## Nb2Pd8Pt [C2/m]
r2SCAN results
theoretical band gap in the presence of spin-orbit coupling: 0.00 eV

## triclinic NiMo6Te8 [P1]
HSE06 results
theoretical band gap in the presence of spin-orbit coupling: 0.00 eV

## monoclinic KTl2IrCl8 [P2/m]
HSE06 results
theoretical band gap in the presence of spin-orbit coupling: 0.00 eV

## tetragonal CaPdSn3 [I4mm]
r2SCAN results
theoretical band gap in the presence of spin-orbit coupling: 0.00 eV

## tetragonal Ca4AuIn3 [P4/mmm]
r2SCAN results
theoretical band gap in the presence of spin-orbit coupling: 0.00 eV

## monoclinic BaIr2Si2 [P2_1/c]
r2SCAN results
theoretical band gap in the presence of spin-orbit coupling: 0.00 eV

## Y5.333Sc0.667WO12 [R-3], substitutionally disordered alloy
HSE06 results
theoretical band gap in the presence of spin-orbit coupling: 4.49 eV

## orthorhombic La2IrPd [Amm2]
r2SCAN results
theoretical band gap in the presence of spin-orbit coupling: 0.00 eV

## trigonal Ni2Pt7 [P-31m]
r2SCAN results
theoretical band gap in the presence of spin-orbit coupling: 0.00 eV

## In2Si1.8Ge0.2O7 [C2/m], substitutionally disordered alloy
HSE06 results
theoretical band gap in the presence of spin-orbit coupling: 4.62 eV
theoretical direct band gap: 4.68 eV
theoretical bandgap bowing coefficient b: 0.17 eV

## orthorhombic LaAu3Bi [Cmcm]
r2SCAN results
theoretical band gap in the presence of spin-orbit coupling: 0.00 eV

## TiNbSb [I4/mmm]
r2SCAN results
theoretical band gap in the presence of spin-orbit coupling: 0.00 eV

## rhombohedral Na4Sc3VTe8 [R-3m]
r2SCAN+rVV10 results
theoretical band gap in the presence of spin-orbit coupling: 0.00 eV

## Ni7Ir3Si4 [C2/m]
r2SCAN results
theoretical band gap in the presence of spin-orbit coupling: 0.00 eV

## cubic NaAc3S4 [Pm-3m]
HSE06 results
theoretical band gap in the presence of spin-orbit coupling: 0.00 eV

## NaLi4Mg4Zn5BeAl5Te20 [P1]
HSE06 results
theoretical band gap in the presence of spin-orbit coupling: 2.55 eV

## monoclinic Cu2InS3 [Cc]
HSE06 results
theoretical band gap in the presence of spin-orbit coupling: 0.00 eV

## trigonal NbW3Be8 [P3m1]
r2SCAN results
theoretical band gap in the presence of spin-orbit coupling: 0.00 eV

## ZnxSn1−xO (x = 0.633) [P6_3mc], substitutionally disordered alloy
HSE06 results
remark: The cell didn't keep the structure that is given, since its atoms moved up to 1.8 Å from their sites, the atoms of one kind of site moved 0.42 Å together and it was strained by 6%, so its values are those of a distorted form
theoretical band gap in the presence of spin-orbit coupling: 1.89 eV

## orthorhombic ErAgUS4 [Imma]
r2SCAN+rVV10 results
remark: 4f levels left out
theoretical band gap in the presence of spin-orbit coupling: 0.00 eV

## NaCl-type ytterbium monoselenide
r2SCAN+rVV10 results
theoretical band gap in the presence of spin-orbit coupling: 0.00 eV
measured: optical gap = 1.5 eV (optical absorption)

## monoclinic Sr2CaIn2Bi4 [C2/m]
HSE06 results
theoretical band gap in the presence of spin-orbit coupling: 0.00 eV

## Ti5P2Te4 [R-3m]
HSE06 results
theoretical band gap in the presence of spin-orbit coupling: 0.00 eV

## ScxY1−xVO4 (x = 0.625) [I4_1/amd], substitutionally disordered alloy
HSE06 results
theoretical band gap in the presence of spin-orbit coupling: 4.26 eV
theoretical bandgap bowing coefficient b: 0.13 eV

## tetragonal Rh2AgSn2 [P4/mbm]
r2SCAN results
theoretical band gap in the presence of spin-orbit coupling: 0.00 eV

## CuInxB1−xS2 (x = 0.5) [I-42d], substitutionally disordered alloy
HSE06 results
theoretical band gap in the presence of spin-orbit coupling: 2.08 eV

## hexagonal Ti6MoBi2 [P-62m]
r2SCAN results
theoretical band gap in the presence of spin-orbit coupling: 0.00 eV

## cubic Th3Co3Sb4 [I-43d]
r2SCAN results
theoretical band gap in the presence of spin-orbit coupling: 0.00 eV

## tetragonal Rh4Ga3Sn [I4/mmm]
r2SCAN results
theoretical band gap in the presence of spin-orbit coupling: 0.00 eV

## monoclinic La6Ge2SiTe3 [C2/m]
r2SCAN+rVV10 results
theoretical band gap in the presence of spin-orbit coupling: 0.00 eV

## rhombohedral ZnAlPSe [R3m]
HSE06 results
theoretical band gap in the presence of spin-orbit coupling: 2.63 eV

## orthorhombic Y3ScSn2C [Immm]
r2SCAN results
theoretical band gap in the presence of spin-orbit coupling: 0.00 eV